Computed values

Y4Pd3Au in Pmm2 / r²SCAN / width of hyperbolic range: 0.00 eV / mean interband ε2 from 800 to 2500 nm: 32
LaNi3Cu2 in Cmmm / r²SCAN (remark: metallic, and in good metals electrons carry most of the heat) / electronic thermal conductivity by Wiedemann Franz at 300 K: 40 W/(m K) / bulk over shear modulus: 2.38 / longitudinal sound speed: 4.92 km/s / transverse sound speed: 2.55 km/s / mean sound speed: 2.86 km/s / Debye temperature: 349 K / minimum lattice thermal conductivity: 0.94 W/(m K); vs experiment: LaNi3Cu2 (Haucke compound, P6/mmm): Debye temperature = 349.3 K (polycrystal, calorimetric, low-temperature calorimetry)
Zn3In2Te6 in R3, electrons as charge carriers / HSE06 + spin-orbit coupling / highest power factor over relaxation time (with a coefficient of at least 100 microvolt per K, 300 K): 1.5 ×10¹⁰ W/(m K² s)
Ta3Zn2N in P4132 / r²SCAN / unscreened plasma energy of free electrons: 1.83 eV / lowest plasmon: 18.81 eV / sunlight absorbed by an opaque piece: 45 % / daylight through a 10 nm film: 19 % / mean interband ε2 from 800 to 2500 nm: 35
NbPtGa in P-6m2 / r²SCAN / electrons per atom (filled shells, Nb 4d): 4.2 / band centre from the Fermi level (filled shells, Nb 4d): -2.72 eV / electrons per atom (filled shells, Pt 5d): 8.8 / band centre from the Fermi level (filled shells, Pt 5d): -4.41 eV / electrons per atom (filled shells, Ga 4s): 1.1 / band centre from the Fermi level (filled shells, Ga 4s): -7.44 eV
WTlOBr4 in C2/m, +0.8% biaxial strain in the (100) plane / HSE / calculated band gap: 0.00 eV
ordered Mg0.25Zn0.5Cd0.25Te in Pm / r²SCAN / mean electronic relative permittivity: 7.003 / long-wavelength refractive index (mean over directions): 2.646
Mg30ZnCrO32 in P4/mmm / r2SCAN+U shifted to the HSE06 gap / calculated onset above band gap: 3.44 eV / onset of direct absorption at 10 per μm: 6.98 eV / direct absorption at 589 nm: 0.00 per μm / efficiency of an ideal solar cell 0.5 μm thick by direct absorption: 0.4 %
CrMnAl in I4mm, (101) face, Mn termination above Cr and, on the other side, Al termination above Cr / r²SCAN / mean surface energy: 1.93 J/m² / mean tensile surface stress averaged over directions: 1.4 N/m
ZrxSi1−xO2 (x = 0.925) in P21/c, disordered solid solution / r²SCAN / mixing energy: 38.5 meV/atom / interaction parameter: 1.663 eV per shared site / density: 5.64 g/cm³ / volume above Vegard's law: 1.4 %
CrPd8Au2 in C2/m / r²SCAN / density: 12.8 g/cm³
NiRhIr2 in I-4m2 / r²SCAN / log moment slope with log volume: 5.10 / hydrostatic bulk modulus: 302 GPa